DFT results

According to r2SCAN+rVV10, Co3In3P4 [Im-3m] has a total spin moment of 0.00 μB/formula unit. According to r²SCAN, BaRh3O6 [Cmcm] (remark: the magnetic order is undecided) has a total magnetic moment of 0.00 μB/formula unit. At the r2SCAN+rVV10 level, LaAcFe2O6 [R-3] shows a magnetic moment of 0.00 μB/formula unit. At the GGA-PBEsol level, MgCrSi [P4/nmm] shows a net moment per formula unit of 0.00 μB. According to v2-sregTM, Cr2Cu4Al5In3 [C2] (remark: another spin order may be lower) has a total spin moment of 6.24 μB/formula unit. According to r²SCAN, Na2PbSCl2 [I4/mmm] has a total magnetic moment of 0.00 μB/formula unit. According to r²SCAN, Be4(BO4)(PO4) [I-4] has a magnetic moment per formula unit of 0.00 μB. According to MS-B86bl, TiIrCo4 [F-43m] (remark: doubtful) has a net magnetic moment of 6.18 μB/formula unit.